DFT results

Q: What does DFT-r2SCAN give for hexagonal Zr6RhAl2 (No. 189)?
A: The 4d-projected electron count per Zr site in the occupied bands is 3.0, the barycentre of the filled part of the Zr 4d band referenced to the Fermi energy is -1.51 eV, the 4d-projected electron count per Rh site in the occupied bands is 8.2, the barycentre of the filled part of the Rh 4d band referenced to the Fermi energy is -3.31 eV, the 3p-projected electron count per Al site in the occupied bands is 2.4 and the barycentre of the filled part of the Al 3p band referenced to the Fermi energy is -1.96 eV.

Q: What does r²SCAN + spin-orbit coupling give for holes in BaZnOSe (Cmcm)?
A: The peak τ-scaled power factor σS²/τ at 300 K is 4.4 ×10¹⁰ W/(m K² s), the peak τ-scaled power factor σS²/τ at 600 K is 12 ×10¹⁰ W/(m K² s) and the peak τ-scaled power factor σS²/τ at 900 K is 21 ×10¹⁰ W/(m K² s).

Q: What does DFT-r2SCAN give for orthorhombic Mg2CuGa (No. 63)?
A: The magnesium electric field gradient (Vzz) is -0.74 ×10²¹ V/m², the EFG asymmetry parameter η at the Mg site is 0.71, the magnitude of the Mg quadrupole coupling constant is 3.54 MHz, the highest ν_NQR(Mg) is 0.983 MHz, the copper electric field gradient (Vzz) is 4.01 ×10²¹ V/m² and the EFG asymmetry parameter η at the Cu site is 0.69.

Task: estimate the DFT-r2SCAN result for cubic Ba2MnTaS6 (No. 225).
Answer: minimum tantalum–sulfur bond distance d_min 2.42 Å, minimum manganese–sulfur bond distance d_min 2.43 Å and minimum barium–sulfur bond distance d_min 3.43 Å

Q: What does DFT-r2SCAN give for tetragonal LaPdAuAl2 (No. 129)?
A: The color coordinate L* is 80, the CIELAB red-green coordinate a* is 1, the b* is 2 and the chroma in the CIE L*a*b* colour space is 3.

Q: What does r²SCAN + spin-orbit coupling give for triclinic arsenic selenide (No. 2)?
A: The undoped Seebeck coefficient along the best-conducting direction at 900 K is -258 μV/K, the intrinsic Seebeck coefficient along the second most conductive axis at 900 K is -39 μV/K and the S (undoped, third-best conducting axis, 900 K) is -65 μV/K.

Task: estimate the r²SCAN+rVV10 result for Rb2Er(SeO3)F3 (R3m).
Answer: formation energy per atom -2.78 eV per atom

Q: What does PBEsol0 give for monoclinic Al3GaNPAs2 (No. 8)?
A: The threshold energy for strong absorption (10 per micrometer) is 3.515 eV, the reflectance R at λ = 589 nm is 24.53 %, the RI at 589 nm is 2.962, the Im(ñ) at 589 nm is 0.044, the RI at 193 nm is 2.873 and the Im(ñ) at 193 nm is 2.609.